DFT results

According to r²SCAN, Ca2(BO3)(OH)·H2O [P1] has a hole eff. mass (3° from [1−10]) of 2.3 m_0.

According to r2SCAN+U+rVV10, C4H6MnO6 [P212121] has a hole mass along the b-axis of 8.0 m_0 and a hole effective mass along the a axis of 46 m_0.

At the r2SCAN+rVV10 level, MgHgSe2 [Cm] shows a hole mass along the b-axis of 0.30 m_0, a hole eff. mass (20° from ab-plane normal) of 1.3 m_0 and a hole eff. mass (5° from [10−1]) of 4.1 m_0.

At the r2SCAN+rVV10 level, Ba(SH)I [P63mc] shows a hole eff. mass (ab plane) of 5.3 m_0 and an effective mass of holes in the c direction of 2.5 m_0.